Simulation summary

β-silicon nitride, Ge-H pair (Ge_Si–Hᵢ) by DFT (r2SCAN) (remark: some electrons of Ge_Si–H_i(-3) may be the host's own) -> metastable ε(-2/-3) − Ev 4.57 eV
monoclinic ZrO2 [P21/c], Ca on Zr's site by PBE0 -> metastable ε(-1/-2) − Ev 1.23 eV
beta-gallium(III) oxide [C2/m], vacancy-H pair (V_Ga–Hᵢ) by DFT (r2SCAN) (remark: the host may rearrange around v_Ga–H_i(+1); v_Ga–H_i can rearrange into a lower defect) -> metastable ε(+1/0) − Ev 0.73 eV